DFT results

compound; symmetry; functional; result
tetragonal Al2Mn; I41/amd; r2SCAN; unit-cell volume (24 atoms) 339.1 Å³
tetragonal CaRb2H2F2; I4/mmm; r2SCAN; "volume of the unit cell 275.4 Å³; number of atoms in the cell 14"
KAg3Cl6; Cmmm; PBEsol; "unit cell volume (20 atoms) 499.1 Å³; volume per atom 24.95 Å³"
tetragonal GaPd2Nb2; I4/mmm; r2SCAN; unit cell volume (Z = 2) 158.1 Å³
tetragonal Pt3Hf5; P-4m2; HSE06; cell volume (Z = 1) 149.2 Å³
orthorhombic InI; Cmcm; r²SCAN+rVV10; conventional cell volume (Z = 4) 288.0 Å³
cubic spinel Ge3N4; -; LDA; "cell volume 538.8 Å³; number of atoms in the cell 56; volume per atom 9.622 Å³"
ZrSi7C8; Pm; r2SCAN; "cell volume V 176.8 Å³; number of atoms in the cell 16"
monoclinic Zn2SrCl5F; Cm; r2SCAN; unit cell volume (18 atoms) 499.6 Å³
anti-Ruddlesden–Popper Ca4As2O; -; MACE-MPA-0 (machine-learned potential); unit cell volume (14 atoms) 325.8 Å³
hexagonal Sn2CuSc6; P-62m; r2SCAN; "cell volume (9 atoms) 202.0 Å³; volume per atom 22.44 Å³"
monoclinic Rh2CrNa2Se6; C2/m; r2SCAN; "conventional cell volume 484.9 Å³; number of atoms in the cell 22; volume per atom 22.04 Å³"
tetragonal ZnSb2; P41212; HSEsol; "volume of the conventional unit cell 729.6 Å³; number of formula units Z 8"
hexagonal Ga2RaO4; P63; r2SCAN; "volume of the conventional unit cell 917.8 Å³; number of formula units Z 8; volume per atom 16.39 Å³"
rhombohedral BiCa3PO8; R3m; PBEsol; "cell volume (hexagonal axes) 530.0 Å³; number of formula units Z 3"
orthorhombic ZrSiGe; F222; MACE-MPA-0 (machine-learned potential); "conventional cell volume 410.9 Å³; number of atoms in the cell 24"